Simulation summary

| compound | space group | method | remark | result |
|---|---|---|---|---|
| orthorhombic TiB (titanium monoboride) | Pnma | DFT-r2SCAN | - | magnetic moment 0.00 μB/formula unit |
| orthorhombic PuBrF$_{2}$ | Cmcm | DFT-r2SCAN | - | total magnetic moment 5.0 μB/formula unit |
| triclinic (VO)$_{2}$(SO$_{4}$)$_{2}$·H$_{2}$O | P-1 | r²SCAN+U+rVV10 | - | total spin moment 2.00 μB per formula unit |
| monoclinic Ag$_{2}$HgSnTeSe$_{3}$ | Cm | r²SCAN+rVV10 | - | net moment 0.00 μB/formula unit |
| triclinic SrLaMnTiO$_{6}$ | P1 | r²SCAN+U | - | total spin moment per formula unit 0.00 μB |
| monoclinic cesium sodium nickel fluoride (Cs$_{2}$NaNi$_{3}$F$_{12}$) | C2/m | DFT-r2SCAN | another spin order may be lower | total magnetic moment 1.01 μB/formula unit |
| trigonal LaMnSbO$_{6}$ | P312 | DFT-r2SCAN | other calculations of this phase find no net moment | total magnetic moment 3.00 μB/formula unit |
| rhombohedral titanium vanadium telluride (Ti$_{3}$VTe$_{6}$) | R-3 | DFT-r2SCAN | - | total magnetic moment 4.98 μB/formula unit |
| Ta4Re2GeB | P4/mmm | DFT-r2SCAN | - | total magnetization 0.00 μB per formula unit |
| sulvanite-type Cu3NbTe4 | P-43m | DFT-HSE06 | - | net magnetic moment 0.00 μB/formula unit |
| rhombohedral barium magnesium oxide (BaMgO$_{2}$) | R-3m | DFT-PBE | - | magnetic moment per formula unit 0.00 μB |
| VSnSSe3 | P3m1 | rev-vdW-DF2 | another spin order may be lower | total spin moment 1.08 μB per formula unit |